Calculated properties

[r²SCAN] orthorhombic perovskite RhSmO3: rhodium electric field gradient (V_zz) = -3.67 ×10²¹ V/m², electric field gradient asymmetry η at the rhodium nucleus = 0.66
[MACE-MPA-0 (machine-learned potential)] Zn4Pt4RhIr3Hf4 in P-43m, No. 215: V/N = 15.9 Å³ per atom
[r2SCAN+U] BiMnO(PO4) in P-1, at 600 K: percentage ratio of third-order to harmonic forces under classical thermal sampling = 20, percentage contribution of four-phonon processes to the scattering of heat-carrying phonons = 16, percentage of lattice thermal conductivity from wave-like tunnelling = 27
[HSE06+D3(BJ)] montroydite (HgO): calculated energy band gap = 2.24 eV [experiment: band gap = 1.9 eV (montroydite)]
[HSE06] GaNiPt2 in P4/mmm, No. 123, +2.25% shear strain between [001] and [100] (remark: doubtful: the cells may be in different spin or electronic states, so their differences needn't come from the stated change): N(E) within ~0.2 eV of E_F = 0.248 states/eV per atom, spin polarization ratio near the Fermi energy = -31.67 %, maximum site-projected spin moment = 0.970 μB, strain energy = -23.46 meV/atom
[r2SCAN+rVV10 shifted to the HSE06 gap] SnCa3Se4 in P4/mmm, No. 123: refractive index n (λ → ∞) = 3.25, high-frequency dielectric constant = 10.6, index of refraction at 589 nm = 3.43, zero-frequency electronic birefringence Δn(0) = 0.891, double refraction for 589 nm light = 0.845, direct absorption onset at α = 1 μm⁻¹ = 0.65 eV
[r²SCAN] Ga4Pd4Sr3 in I-43m, No. 217: ω_p = 2.75 eV, rms electron group velocity at E_F = 5.09 ×10⁵ m/s, interconnect figure of merit ρλ = 34.5 ×10⁻¹⁶ Ω m²
[HSE06] AlScBaO4 in Imma, No. 74: calculated min. direct gap = 4.677 eV